Computed values

Crystal & Symmetry & Theory & Result \\
\hline
monoclinic C$_3$S$_3$Ti$_2$Zr$_4$ & C2/c, no. 15 & r2SCAN & energy above hull (E$_{hull}$) 36 meV per atom; crystal binding energy relative to isolated atoms 6.79 eV atom⁻¹; DOS at E$_F$ 0.20 per eV per atom; Sommerfeld constant without mass enhancement 5.8 mJ/(mol K²); density 5.63 g/cm3 \\
orthorhombic NiS$_3$U & Pnma, no. 62 & r2SCAN & energy above hull (E$_{hull}$) 29 meV per atom; crystal binding energy relative to isolated atoms 5.06 eV atom⁻¹; DOS at E$_F$ 0.07 per eV per atom; Sommerfeld constant without mass enhancement 0.75 mJ/(mol K²); density 7.00 g/cm3; formation energy with SOC -1.264 eV atom⁻¹ \\
orthorhombic GaMg$_{14}$Sb & Amm2, no. 38 & r2SCAN & energy above hull (E$_{hull}$) 81 meV per atom; crystal binding energy relative to isolated atoms 1.86 eV atom⁻¹; DOS at E$_F$ 0.33 per eV per atom; Sommerfeld constant without mass enhancement 12.5 mJ/(mol K²); density 2.48 g/cm3; formation energy with SOC -0.031 eV atom⁻¹ \\
orthorhombic Ba$_6$Zn$_5$ & Immm, no. 71 & r2SCAN & energy above hull (E$_{hull}$) 41 meV per atom; crystal binding energy relative to isolated atoms 1.92 eV atom⁻¹; DOS at E$_F$ 0.84 per eV per atom; Sommerfeld constant without mass enhancement 21.7 mJ/(mol K²); density 4.69 g/cm3 \\
tetragonal AuCd$_4$Li$_2$Pd & P4/mmm, no. 123 & r2SCAN & energy above hull (E$_{hull}$) 0.0 meV per atom; crystal binding energy relative to isolated atoms 2.26 eV atom⁻¹; DOS at E$_F$ 0.28 per eV per atom; Sommerfeld constant without mass enhancement 5.28 mJ/(mol K²); density 9.06 g/cm3; formation energy with SOC -0.392 eV atom⁻¹ \\
Lu6MoSb2 & P-62m & r2SCAN+rVV10 & energy above hull (E$_{hull}$) 0.0 meV per atom; crystal binding energy relative to isolated atoms 4.95 eV atom⁻¹; DOS at E$_F$ 0.26 per eV per atom; Sommerfeld constant without mass enhancement 5.40 mJ/(mol K²); density 10.07 g/cm3; formation energy with SOC -0.605 eV atom⁻¹ \\
orthorhombic Au$_2$In$_2$Y$_3$ & Cmmm, no. 65 & r2SCAN & energy above hull (E$_{hull}$) 61 meV per atom; crystal binding energy relative to isolated atoms 4.21 eV atom⁻¹; DOS at E$_F$ 0.56 per eV per atom; Sommerfeld constant without mass enhancement 9.24 mJ/(mol K²); density 8.66 g/cm3; formation energy with SOC -0.799 eV atom⁻¹ \\
tetragonal Ge$_2$Pd$_7$Y$_3$ & I4/mmm, no. 139 & r2SCAN & energy above hull (E$_{hull}$) 79 meV per atom; crystal binding energy relative to isolated atoms 4.91 eV atom⁻¹; DOS at E$_F$ 0.51 per eV per atom; Sommerfeld constant without mass enhancement 14.5 mJ/(mol K²); density 8.70 g/cm3 \\
trigonal GaHf$_3$Mn$_8$ & P3m1, no. 156 & r2SCAN & energy above hull (E$_{hull}$) 60 meV per atom; crystal binding energy relative to isolated atoms 4.12 eV atom⁻¹; DOS at E$_F$ 0.62 per eV per atom; Sommerfeld constant without mass enhancement 17.4 mJ/(mol K²); density 9.46 g/cm3; formation energy with SOC -0.142 eV atom⁻¹ \\
orthorhombic Ga$_2$NiY$_3$ & Pnma, no. 62 & r2SCAN & energy above hull (E$_{hull}$) 23 meV per atom; crystal binding energy relative to isolated atoms 4.39 eV atom⁻¹; DOS at E$_F$ 0.78 per eV per atom; Sommerfeld constant without mass enhancement 11.04 mJ/(mol K²); density 5.63 g/cm3 \\
tetragonal AgFePd$_2$ & P4/mmm, no. 123 & r2SCAN & energy above hull (E$_{hull}$) 0.0 meV per atom; crystal binding energy relative to isolated atoms 4.07 eV atom⁻¹; DOS at E$_F$ 0.38 per eV per atom; Sommerfeld constant without mass enhancement 3.60 mJ/(mol K²); density 10.39 g/cm3 \\
tetragonal Al$_3$CuPt$_4$Sr$_2$ & P$\bar{4}$m2, no. 115 & r2SCAN & energy above hull (E$_{hull}$) 34 meV per atom; crystal binding energy relative to isolated atoms 5.03 eV atom⁻¹; DOS at E$_F$ 0.40 per eV per atom; Sommerfeld constant without mass enhancement 9.4 mJ/(mol K²); density 9.43 g/cm3; formation energy with SOC -0.899 eV atom⁻¹ \\
hexagonal CuP$_2$Ti$_6$ & P$\bar{6}$2m, no. 189 & r2SCAN & energy above hull (E$_{hull}$) 66 meV per atom; crystal binding energy relative to isolated atoms 5.08 eV atom⁻¹; DOS at E$_F$ 0.70 per eV per atom; Sommerfeld constant without mass enhancement 14.94 mJ/(mol K²); density 5.09 g/cm3 \\
cubic AlCaCuLa & F$\bar{4}$3m, no. 216 & r2SCAN & energy above hull (E$_{hull}$) 120 meV per atom; crystal binding energy relative to isolated atoms 3.55 eV atom⁻¹; DOS at E$_F$ 0.75 per eV per atom; Sommerfeld constant without mass enhancement 7.08 mJ/(mol K²); density 4.41 g/cm3 \\
orthorhombic C$_2$HfNb$_2$ & Immm, no. 71 & r2SCAN & energy above hull (E$_{hull}$) 45 meV per atom; crystal binding energy relative to isolated atoms 7.63 eV atom⁻¹; DOS at E$_F$ 0.27 per eV per atom; Sommerfeld constant without mass enhancement 3.20 mJ/(mol K²); density 9.28 g/cm3; formation energy with SOC -0.745 eV atom⁻¹ \\
K3Mg20In14 & Pm-3m & r2SCAN & energy above hull (E$_{hull}$) 0.0 meV per atom; crystal binding energy relative to isolated atoms 2.09 eV atom⁻¹; DOS at E$_F$ 0.21 per eV per atom; Sommerfeld constant without mass enhancement 18.5 mJ/(mol K²); density 3.98 g/cm3 \\
tetragonal Mg$_2$P$_2$Rh$_5$Zn & P4/mbm, no. 127 & r2SCAN & energy above hull (E$_{hull}$) 0.0 meV per atom; crystal binding energy relative to isolated atoms 4.63 eV atom⁻¹; DOS at E$_F$ 0.26 per eV per atom; Sommerfeld constant without mass enhancement 6.0 mJ/(mol K²); density 8.01 g/cm3 \\
tetragonal AgBa$_2$Sn$_7$ & P$\bar{4}$m2, no. 115 & r2SCAN & energy above hull (E$_{hull}$) 101 meV per atom; crystal binding energy relative to isolated atoms 3.31 eV atom⁻¹; DOS at E$_F$ 0.37 per eV per atom; Sommerfeld constant without mass enhancement 8.8 mJ/(mol K²); density 6.42 g/cm3; formation energy with SOC -0.330 eV atom⁻¹ \\
Ca2Rh2GaSn3 & Cm & r2SCAN & energy above hull (E$_{hull}$) 23 meV per atom; crystal binding energy relative to isolated atoms 4.15 eV atom⁻¹; DOS at E$_F$ 0.39 per eV per atom; Sommerfeld constant without mass enhancement 7.44 mJ/(mol K²); density 6.91 g/cm3; formation energy with SOC -0.693 eV atom⁻¹ \\
tetragonal BaLa$_2$Zn$_3$ & P4/mmm, no. 123 & r2SCAN & energy above hull (E$_{hull}$) 39 meV per atom; crystal binding energy relative to isolated atoms 2.66 eV atom⁻¹; DOS at E$_F$ 0.70 per eV per atom; Sommerfeld constant without mass enhancement 9.90 mJ/(mol K²); density 5.91 g/cm3 \\
monoclinic Ba$_2$EuO$_6$Po & C2/m, no. 12 & r2SCAN & energy above hull (E$_{hull}$) 0.0 meV per atom; crystal binding energy relative to isolated atoms 4.98 eV atom⁻¹; DOS at E$_F$ 0.19 per eV per atom; Sommerfeld constant without mass enhancement 4.4 mJ/(mol K²); density 7.30 g/cm3; formation energy with SOC -2.363 eV atom⁻¹ \\
Ta6MnRu5 & Immm & r2SCAN & energy above hull (E$_{hull}$) 74 meV per atom; crystal binding energy relative to isolated atoms 7.19 eV atom⁻¹; DOS at E$_F$ 0.66 per eV per atom; Sommerfeld constant without mass enhancement 18.7 mJ/(mol K²); density 14.66 g/cm3; formation energy with SOC -0.328 eV atom⁻¹ \\
Ca2Pt3AuAl4 & P-4m2 & r2SCAN & energy above hull (E$_{hull}$) 41 meV per atom; crystal binding energy relative to isolated atoms 4.89 eV atom⁻¹; DOS at E$_F$ 0.48 per eV per atom; Sommerfeld constant without mass enhancement 11.4 mJ/(mol K²); density 8.44 g/cm3; formation energy with SOC -0.980 eV atom⁻¹ \\
tetragonal Ag$_2$CdF$_8$Pb & I$\bar{4}$m2, no. 119 & r2SCAN & energy above hull (E$_{hull}$) 58 meV per atom; crystal binding energy relative to isolated atoms 3.27 eV atom⁻¹; DOS at E$_F$ 0.19 per eV per atom; Sommerfeld constant without mass enhancement 5.5 mJ/(mol K²); density 6.89 g/cm3; formation energy with SOC -1.852 eV atom⁻¹ \\
monoclinic CaCuFeLaO$_6$ & Pc, no. 7 & r2SCAN+U & energy above hull (E$_{hull}$) 49 meV per atom; DOS at E$_F$ 0.10 per eV per atom; Sommerfeld constant without mass enhancement 2.4 mJ/(mol K²); density 5.86 g/cm3 \\
Sr2PdPt3In4 & P-4m2 & r2SCAN & energy above hull (E$_{hull}$) 7 meV per atom; crystal binding energy relative to isolated atoms 4.22 eV atom⁻¹; DOS at E$_F$ 0.47 per eV per atom; Sommerfeld constant without mass enhancement 11.1 mJ/(mol K²); density 9.40 g/cm3; formation energy with SOC -0.764 eV atom⁻¹ \\
rhombohedral Fe$_8$MnZr$_3$ & R3m, no. 160 & r2SCAN & energy above hull (E$_{hull}$) 0.0 meV per atom; crystal binding energy relative to isolated atoms 4.98 eV atom⁻¹; DOS at E$_F$ 0.40 per eV per atom; Sommerfeld constant without mass enhancement 11.4 mJ/(mol K²); density 7.48 g/cm3 \\
WMoRuPt & Pmmm & r2SCAN & energy above hull (E$_{hull}$) 35 meV per atom; crystal binding energy relative to isolated atoms 6.57 eV atom⁻¹; DOS at E$_F$ 0.55 per eV per atom; Sommerfeld constant without mass enhancement 5.20 mJ/(mol K²); density 16.08 g/cm3; formation energy with SOC -0.171 eV atom⁻¹ \\
MnP-type nickel monogermanide (NiGe) & - & r2SCAN & energy above hull (E$_{hull}$) 0.0 meV per atom; crystal binding energy relative to isolated atoms 4.53 eV atom⁻¹; DOS at E$_F$ 0.28 per eV per atom; Sommerfeld constant without mass enhancement 1.34 mJ/(mol K²); density 8.21 g/cm3 \\
monoclinic BaBr$_8$InSn$_2$ & P2/m, no. 10 & r2SCAN+rVV10 & energy above hull (E$_{hull}$) 116 meV per atom; crystal binding energy relative to isolated atoms 3.14 eV atom⁻¹; DOS at E$_F$ 0.22 per eV per atom; Sommerfeld constant without mass enhancement 6.1 mJ/(mol K²); density 4.37 g/cm3; formation energy with SOC -1.163 eV atom⁻¹ \\
monoclinic MgNa$_2$O$_6$Rh$_2$ & C2/m, no. 12 & r2SCAN & energy above hull (E$_{hull}$) 16 meV per atom; crystal binding energy relative to isolated atoms 4.44 eV atom⁻¹; DOS at E$_F$ 0.18 per eV per atom; Sommerfeld constant without mass enhancement 4.6 mJ/(mol K²); density 4.89 g/cm3 \\
trigonal Ga$_2$Pt$_2$SrY & P$\bar{3}$m1, no. 164 & r2SCAN & energy above hull (E$_{hull}$) 16 meV per atom; crystal binding energy relative to isolated atoms 4.87 eV atom⁻¹; DOS at E$_F$ 0.53 per eV per atom; Sommerfeld constant without mass enhancement 7.44 mJ/(mol K²); density 8.89 g/cm3; formation energy with SOC -1.031 eV atom⁻¹ \\